Simulation summary

Calculations on Ag2S6Sc2Ti (P-31m) with DFT-r2SCAN yield an absolute value of the nuclear quadrupole coupling constant of sulfur of 6.29 MHz and a highest NQR transition frequency for S of 3.56 MHz.
With DFT-r2SCAN, we obtain for Mg2Pd2Sn2Sr (R-3m) an absolute value of the nuclear quadrupole coupling constant of magnesium of 4.26 MHz, a highest NQR transition frequency for Mg of 1.28 MHz, an electric field gradient V_zz at Pd of 0.46 ×10²¹ V/m², an EFG asymmetry parameter η at the Pd site of 0.00, an absolute value of the nuclear quadrupole coupling constant of palladium of 7.42 MHz and a highest NQR transition frequency for Pd of 2.23 MHz.
With r²SCAN+U, we obtain for IrMnO6Sr2 (I4/m) an absolute value of the nuclear quadrupole coupling constant of manganese of 11.3 MHz and a highest NQR transition frequency for Mn of 3.40 MHz.
With r²SCAN+U, we obtain for La2MnO6 (C2/c) an absolute value of the nuclear quadrupole coupling constant of manganese of 63.2 MHz and a highest NQR transition frequency for Mn of 18.9 MHz.
Calculations on GeMnO6Ti2 (R3) with r²SCAN+U yield an absolute value of the nuclear quadrupole coupling constant of germanium of 14.7 MHz and a highest NQR transition frequency for Ge of 2.45 MHz.
With DFT-r2SCAN, we obtain for ScTi2N2 (Immm) an absolute value of the nuclear quadrupole coupling constant of titanium of 25.5 MHz, a highest NQR transition frequency for Ti of 5.28 MHz, an electric field gradient V_zz at N of -0.76 ×10²¹ V/m², an EFG asymmetry parameter η at the N site of 0.42, an absolute value of the nuclear quadrupole coupling constant of nitrogen of 0.376 MHz and a highest NQR transition frequency for N of 0.322 MHz.
With r²SCAN+U, we obtain for ClCsK2Mn3O14P4 (P2/c) an absolute value of the nuclear quadrupole coupling constant of potassium of 2.49 MHz, a highest NQR transition frequency for K of 1.35 MHz, an electric field gradient V_zz at Cl of 6.79 ×10²¹ V/m², an EFG asymmetry parameter η at the Cl site of 0.21, an absolute value of the nuclear quadrupole coupling constant of chlorine of 13.4 MHz and a highest NQR transition frequency for Cl of 6.75 MHz.
Calculations on InN4TaZn2 (Pmn21) with DFT-r2SCAN yield an absolute value of the nuclear quadrupole coupling constant of indium of 90.8 MHz, a highest NQR transition frequency for In of 14.9 MHz, an electric field gradient V_zz at Ta of -2.68 ×10²¹ V/m², an EFG asymmetry parameter η at the Ta site of 0.89, an absolute value of the nuclear quadrupole coupling constant of tantalum of 205 MHz and a highest NQR transition frequency for Ta of 40.3 MHz.